First-principles data

MgP<sub>4</sub>O<sub>11</sub> in P2<sub>1</sub>/c, hole transport / HSE06 with spin–orbit coupling (remark: The holes are so heavy that they may hop rather than move in bands, which the calculation assumes) / Seebeck coefficient S at T = 600 K and doping concentration 1e+18 cm⁻³ 776 uV/K / Seebeck coefficient S at T = 600 K and doping concentration 1e+19 cm⁻³ 577 uV/K / Seebeck coefficient S at T = 600 K and doping concentration 1e+20 cm⁻³ 378 uV/K / Seebeck coefficient S at T = 600 K and doping concentration 1e+21 cm⁻³ 174 uV/K
ordered Sr<sub>0.2</sub>Ca<sub>0.8</sub>O in C2/m, hole transport / HSE06 with spin–orbit coupling / Seebeck coefficient S at T = 600 K and doping concentration 1e+18 cm⁻³ 750 uV/K / Seebeck coefficient S at T = 600 K and doping concentration 1e+19 cm⁻³ 552 uV/K / Seebeck coefficient S at T = 600 K and doping concentration 1e+20 cm⁻³ 356 uV/K / Seebeck coefficient S at T = 600 K and doping concentration 1e+21 cm⁻³ 175 uV/K
SnIn<sub>2</sub>Te in I-42d, electron carriers / HSE06 with spin–orbit coupling / Seebeck coefficient S at T = 600 K and doping concentration 1e+18 cm⁻³ -138 uV/K / Seebeck coefficient S at T = 600 K and doping concentration 1e+19 cm⁻³ -64 uV/K
alpha-As2Te3 in C2/m, electrons / HSE06 with spin–orbit coupling / Seebeck coefficient S at T = 600 K and doping concentration 1e+18 cm⁻³ -479 uV/K / Seebeck coefficient S at T = 600 K and doping concentration 1e+19 cm⁻³ -303 uV/K / Seebeck coefficient S at T = 600 K and doping concentration 1e+20 cm⁻³ -155 uV/K / Seebeck coefficient S at T = 600 K and doping concentration 1e+21 cm⁻³ -65 uV/K
YF<sub>3</sub> in P6<sub>3</sub>/m, electron carriers / HSE06 with spin–orbit coupling / Seebeck coefficient S at T = 600 K and doping concentration 1e+18 cm⁻³ -679 uV/K / Seebeck coefficient S at T = 600 K and doping concentration 1e+19 cm⁻³ -481 uV/K / Seebeck coefficient S at T = 600 K and doping concentration 1e+20 cm⁻³ -289 uV/K / Seebeck coefficient S at T = 600 K and doping concentration 1e+21 cm⁻³ -142 uV/K
Cu2MgSn3S8 in R-3m, holes / r2SCAN with spin–orbit coupling (remark: The undoped crystal's own electrons and holes change the coefficient by 10 μV/K or more up to 10¹⁸ per cm³ at 600 K and up to 10¹⁹ at 900 K, and the second set's often at heavier doping and lower temperature too. Those values, of which some even have their sign reversed, hang on the gap, and on giving electrons and holes the same relaxation time. r2SCAN usually makes a gap too narrow. HSE06 gives these bands a gap of 1.40 eV) / Seebeck coefficient S at T = 600 K and doping concentration 1e+18 cm⁻³ 723 uV/K / Seebeck coefficient S at T = 600 K and doping concentration 1e+19 cm⁻³ 577 uV/K / Seebeck coefficient S at T = 600 K and doping concentration 1e+20 cm⁻³ 379 uV/K / Seebeck coefficient S at T = 600 K and doping concentration 1e+21 cm⁻³ 181 uV/K
CaSrAs<sub>2</sub>O<sub>7</sub> in P-1, electron carriers / r2SCAN with spin–orbit coupling / Seebeck coefficient S at T = 600 K and doping concentration 1e+18 cm⁻³ -492 uV/K / Seebeck coefficient S at T = 600 K and doping concentration 1e+19 cm⁻³ -297 uV/K / Seebeck coefficient S at T = 600 K and doping concentration 1e+20 cm⁻³ -124 uV/K
orthorhombic AlAgO<sub>2</sub>, hole transport / r2SCAN with spin–orbit coupling (remark: The undoped crystal's own electrons and holes change the coefficient by 10 μV/K or more up to 10¹⁸ per cm³ at 900 K, and the second set's often at heavier doping and lower temperature too. Those values hang on the gap, and on giving electrons and holes the same relaxation time. r2SCAN usually makes a gap too narrow. HSE06 gives these bands a gap of 2.35 eV) / Seebeck coefficient S at T = 600 K and doping concentration 1e+18 cm⁻³ 822 uV/K / Seebeck coefficient S at T = 600 K and doping concentration 1e+19 cm⁻³ 624 uV/K / Seebeck coefficient S at T = 600 K and doping concentration 1e+20 cm⁻³ 426 uV/K / Seebeck coefficient S at T = 600 K and doping concentration 1e+21 cm⁻³ 236 uV/K
SnBa<sub>3</sub>P<sub>3</sub> in P2<sub>1</sub>/c, hole transport / HSE06 with spin–orbit coupling / Seebeck coefficient S at T = 600 K and doping concentration 1e+18 cm⁻³ 592 uV/K / Seebeck coefficient S at T = 600 K and doping concentration 1e+19 cm⁻³ 394 uV/K / Seebeck coefficient S at T = 600 K and doping concentration 1e+20 cm⁻³ 205 uV/K / Seebeck coefficient S at T = 600 K and doping concentration 1e+21 cm⁻³ 50 uV/K
Mg2ZnO3 in Cmc21, electrons / HSE06 with spin–orbit coupling / Seebeck coefficient S at T = 600 K and doping concentration 1e+18 cm⁻³ -446 uV/K / Seebeck coefficient S at T = 600 K and doping concentration 1e+19 cm⁻³ -253 uV/K / Seebeck coefficient S at T = 600 K and doping concentration 1e+20 cm⁻³ -93 uV/K
AuY<sub>3</sub>O<sub>6</sub> in P-1, electron carriers / r2SCAN with spin–orbit coupling / Seebeck coefficient S at T = 600 K and doping concentration 1e+18 cm⁻³ -713 uV/K / Seebeck coefficient S at T = 600 K and doping concentration 1e+19 cm⁻³ -515 uV/K / Seebeck coefficient S at T = 600 K and doping concentration 1e+20 cm⁻³ -318 uV/K / Seebeck coefficient S at T = 600 K and doping concentration 1e+21 cm⁻³ -129 uV/K
K5AuP2 in P63/mmc, electrons / HSE06 with spin–orbit coupling / Seebeck coefficient S at T = 600 K and doping concentration 1e+18 cm⁻³ -439 uV/K / Seebeck coefficient S at T = 600 K and doping concentration 1e+19 cm⁻³ -247 uV/K / Seebeck coefficient S at T = 600 K and doping concentration 1e+20 cm⁻³ -96 uV/K